Simulation summary

When BaRuO4Cl (P-1) is calculated with r2SCAN, the computed minimum direct energy gap is 0.25 eV. When tetragonal intermetallic Ag3TiRh4 (P4/mmm) is calculated with PET-OMAD-S (machine-learned potential), the mean atomic volume is 14.7 A^3/atom. We ran r2SCAN on monoclinic thulium platinum scandium oxide (TmPtScO5) (Cm) (remark: 4f levels left out) and found that its computed minimum direct energy gap is 2.08 eV. When tetragonal intermetallic Ni3GaAl2 (P4/mmm) is calculated with r2SCAN, the imaginary dielectric function ε_2 (interband only) at 0.5 eV is 9.0, the imaginary dielectric function ε_2 (interband only) at 0.75 eV is 2.9, the imaginary dielectric function ε_2 (interband only) at 1 eV is 2.0, the imaginary dielectric function ε_2 (interband only) at 1.25 eV is 3.7, the imaginary dielectric function ε_2 (interband only) at 1.5 eV is 4.2 and the imaginary dielectric function ε_2 (interband only) at 2 eV is 6.4. When RhPt3Bi4 (P2/m) is calculated with r2SCAN, the Drude plasma energy ħΩ_p is 6.09 eV, the RMS Fermi velocity is 8.50 ×10⁵ m/s, the bulk resistivity × electron mean free path is 11.8 ×10⁻¹⁶ Ω m², the ω_p,min is 5.56 eV, the ω_p,max is 6.54 eV and the product of bulk resistivity and mean free path (ρ_0λ) along the optimal axis is 10.4 ×10⁻¹⁶ Ω m². We ran r²SCAN with HSE06 band edges on an YAs/CdTe(110) Schottky contact (remark: this method failed a lab check: a barrier's change between two contacts on one III–V crystal; this method failed a lab check: a barrier's change between two nitrides or other such compounds on Si or Ge) and found that its Φ_Bn is 0.0822 eV and its Φ_Bp is 1.16 eV. When electrons in SnGeTe2 (Pm) is calculated with HSE06+SOC, the thermoelectric power at room temperature and a carrier density of 1e+19 cm⁻³ is -108 μV K⁻¹ and the thermoelectric power at room temperature and a carrier density of 1e+20 cm⁻³ is -69 μV K⁻¹. When Ag2Au9Ga4 (P-3m1) is calculated with r2SCAN, the ρλ along the worst axis is 20.4 ×10⁻¹⁶ Ω m². When tetragonal yttrium silver silicide (Y5AgSi2) (I4/mcm) is calculated with r2SCAN, the R(450 nm) is 38 %, the R(550 nm) is 47 %, the R(633 nm) is 50 % and the R(650 nm) is 52 %. When monoclinic silver gold neptunium selenide (AgAu2NpSe6) (C2/m) is calculated with r²SCAN+rVV10, the mean atomic volume is 23.6 A^3/atom. When monoclinic cesium niobium bromide (Cs3NbBr7) (Cm) is calculated with r²SCAN+rVV10, the magnetisation μ_0M is 0.027 T. We ran DD-RSH-CAM on V_{O} in monoclinic terbium tantalum oxide (TbTaO4) (C2/c) (crystallographic site 8f, atomic coordinates (0.24, 0.47, 0.21)) (remark: 4f levels left out) and found that its double donor level (+2/+1) above E_v is 4.25 eV, its double donor level (+2/+1) below E_c is 2.72 eV, its donor level (+1/0) above E_v is 4.66 eV, its donor ionization energy (+1/0) is 2.31 eV, its acceptor ionization energy (0/-1) is 5.96 eV and its acceptor level (0/-1) below E_c is 1.02 eV. When amorphous In88Si12 oxide is calculated with r²SCAN+rVV10 (remark: a learned potential made the glass), the volumetric mass density is 6.35 g cm⁻³. We ran r2SCAN on orthorhombic intermetallic SrAg2Au3 (Cmcm) and found that its electronic DOS at the Fermi energy is 0.33 per eV per atom. We ran HISS on the (010) facet of triclinic calcium tin sulfide (CaSn2S5) (P-1) (film thickness 12.8 Å) and found that its surface electron affinity is 4.93 eV. When tetragonal intermetallic CeCo9Ga4 (I4/mcm) is calculated with r2SCAN, the electronic DOS at the Fermi energy is 1.01 per eV per atom. When Fm-3m CeO2(111) on R-3m CdCl2(0001) is calculated with r²SCAN+rVV10 with HSE06 band edges, the valence band lineup (film measured from the substrate) is 2.02 eV and the conduction band lineup (film measured from the substrate) is 0.637 eV. We ran r2SCAN on Rb2ZrSi3O9 (P63/m) and found that its G is 47 GPa and its Young's modulus (Y) is 114 GPa. When trigonal potassium scandium vanadium oxide (K3ScV2O8) (P-3m1) is calculated with r²SCAN+SOC, the band gap E_g including spin-orbit coupling (r2SCAN) is 3.52 eV. When tetragonal rubidium strontium cadmium phosphide (Rb2SrCdP2) (P-4m2) is calculated with PET-OMAD-S (machine-learned potential), the mean atomic volume is 30.4 A^3/atom. When electrons in scheelite-type BaWO4 (I41/a) is calculated with r²SCAN+SOC, the thermoelectric power at 600 K and a carrier density of 1e+18 cm⁻³ is -796 μV K⁻¹, the thermoelectric power at 600 K and a carrier density of 1e+19 cm⁻³ is -598 μV K⁻¹, the thermoelectric power at 600 K and a carrier density of 1e+20 cm⁻³ is -400 μV K⁻¹ and the thermoelectric power at 600 K and a carrier density of 1e+21 cm⁻³ is -207 μV K⁻¹. When monoclinic As2Rb6S4Se3Te (Cm) is calculated with HSE06, the mean atomic volume is 35.7 A^3/atom. We ran r2SCAN on L12 FePd3 (Pm-3m) and found that its average linear thermal expansion coefficient at 1000 K is 13.8 10⁻⁶/K and its average linear thermal expansion coefficient at 1300 K is 13.8 10⁻⁶/K. When Th3TlC (Pm-3m) is calculated with r2SCAN, the crystal density is 11.46 g cm⁻³, the decomposition energy (negative if stable) is 26 meV atom⁻¹, the cohesive energy is 5.81 eV per atom and the total density of states (TDOS) at E_F is 0.87 per eV per atom.